Simulation summary

According to r2SCAN meta-GGA, NbRhIrZn [F-43m] has an abs(m_spin) on Rh (SOC) of 0.38 Bohr magnetons, an abs(m_spin) on Ir (SOC) of 0.18 Bohr magnetons and a net spin moment μS from a spin-orbit calculation of 0.67 μB per formula unit. According to r²SCAN with hybrid band edges, the Ho0.7Si0.3O1.65–gallium nitride interface (remark: a learned potential made the glass; this method failed a lab check: barrier for electrons; 4f levels left out) has a band offset CBM(Ho0.7Si0.3O1.65) − CBM(GaN) of 2.133 eV. At the HSE06 hybrid DFT level, Sc5CuSe5S3 [Cm] shows a hole effective mass (harmonic mean over directions) of 0.679 m_e and a Sc5CuS8–Sc5CuSe8 mixing energy (F-43m endmembers as reference) of 1.966 meV atom⁻¹. According to r2SCAN meta-GGA, SrGa2GeN4 [Ama2] has a mean atomic volume of 13.7 Å^3/atom. At the r2SCAN meta-GGA level, the (112) surface plane of Sc3RhC4 [Immm] (terminated by C over Sc) shows a surface energy γ of 1.54 J m⁻². At the r2SCAN meta-GGA level, the (112) surface plane of CdSO4 (cadmium sulphate) [Cmcm] (terminated by O over O and O) shows a computed surface bandgap Eg of 3.66 eV. According to r²SCAN with spin–orbit coupling, n-type conduction in ordered GaAs0.75P0.25 [P-43m] has a (S²σ/τ)_max at T = 300 K subject to abs(S) ≥ 100 μV/K of 11 ×10¹⁰ W/(m K² s) and a (S²σ/τ)_max at T = 600 K subject to abs(S) ≥ 100 μV/K of 56 ×10¹⁰ W/(m K² s). According to r2SCAN meta-GGA, GaAl2P3 [P3m1] ((0001)-plane biaxial strain: -1.2%) has a lowest optical-branch frequency at the BZ center (negative for an imaginary mode) of 87.89 cm-1, a direction-averaged lattice contribution to the thermal conductivity at 300 K of 53.81 W/mK, a basal-plane (⊥ c) lattice thermal conductivity at T = 300 K of 61.07 W/mK, a lattice thermal conductivity in the c direction at 300 K of 39.28 W/mK and a directionally averaged lattice thermal conductivity at 300 K without isotope scattering of 55.21 W/mK. At the r2SCAN meta-GGA level, CrMn2Ni [P4/mmm] shows an avg. Bader charge (Cr) of 0.20 e, an avg. Bader charge (Mn) of 0.24 e and an avg. Bader charge (Ni) of -0.68 e. At the r2SCAN meta-GGA level, Nb2Be17 [R-3m] shows a heat of formation of -0.21 eV per atom. According to r²SCAN+rVV10, CsH2Br3 [C2/c] has a shear modulus G of 4.8 GPa, a Young's modulus of elasticity of 12.6 GPa, a lateral contraction ratio ν of 0.31, a density of 3.82 g/cm3, a K of 10.1 GPa and a Ranganathan–Ostoja-Starzewski anisotropy index of 3.1. According to r²SCAN+rVV10, monoclinic XeF3(010) on a cubic lead selenide (100) substrate has a work of separation of 0.54 J m⁻², a minimum atom–atom distance between film and substrate of 2.08 Å and an interface dipole potential step ΔV of 2.68 eV. At the r2SCAN meta-GGA level, N migration by the interstitial mechanism in SiO2 [P3221] (α-quartz, charge -1) (remark: The lowest form's or the saddle's largest moves, in the smaller cell and then in HSE06, add up to over 0.8 Å, so HSE06's value is less sure) shows a ΔEm for 3D migration of 1.46 eV. According to r²SCAN+rVV10, trigonal silica(10-10) on a perovskite gadolinium orthogallate (110) substrate has a minimum atom–atom distance between film and substrate of 1.66 Å. According to r2SCAN meta-GGA, MgZr4C3 [R-3m] has an unscreened intraband plasma energy of 2.67 eV, a smallest principal Drude plasma energy ħω_p of 2.15 eV, an energy of the lowest-lying plasmon of 16.10 eV, a percentage of solar radiation absorbed by an opaque slab of 48 %, a visible light transmittance of a 10 nm film of 26 % and a hyperbolic window width of 0.00 eV. At the r2SCAN meta-GGA level, Ba6Pt2N [P2_1/c] shows a Ba 5d projected DOS at the Fermi level (states/eV per Ba atom) of 0.73, a Pt 5d projected DOS at the Fermi level (states/eV per Pt atom) of 0.10 and a N 2p projected DOS at the Fermi level (states/eV per N atom) of 0.27. At the rev-vdW-DF2 level, a two-dimensional crystal of BiSb3S2Te4 [Pm] (1-layer) shows a heat of formation of -0.14 eV per atom. According to r2SCAN meta-GGA, TaW [Cmmm] has a dielectric loss factor ε″ at 633 nm wavelength of 23. At the r²SCAN+rVV10 with HSE06 band edges level, P replacing Si in Li2In2SiSe6 [Cc] (in the growth regime where the defect forms most readily) (remark: further charges may be stable) shows a midgap formation energy of 0.41 eV. At the HISS level, KLiCu2Br4 [I222] (-0.5% uniaxial strain along [010]) shows a lowest optical-branch frequency at the BZ center (negative for an imaginary mode) of 31.79 cm-1. According to r2SCAN meta-GGA, Y2Zn2Al [Cmmm] has an Y 4d projected DOS at the Fermi level (states/eV per Y atom) of 1.22, a Zn 3d projected DOS at the Fermi level (states/eV per Zn atom) of 0.018 and an Al 3p projected DOS at the Fermi level (states/eV per Al atom) of 0.48. At the r2SCAN meta-GGA level, ZrAgIn [P63/mmc] shows an absorption cross section per unit volume of a small sphere in water from 400 to 700 nm of 17 μm²/μm³ and an absorption cross section per unit volume of a small sphere in water from 700 to 1350 nm of 4.3 μm²/μm³. At the r²SCAN+rVV10 level, CaN2F2 [C2/m] (remark: elastically unstable) shows a single-crystal elastic constant C46 of -3.9 GPa. At the r2SCAN meta-GGA level, YAgO2 [Pnma] shows a convex hull distance ΔE_hull of 57 meV atom⁻¹, a cohesive energy of the solid of 5.59 eV per atom and a density of 6.45 g/cm3.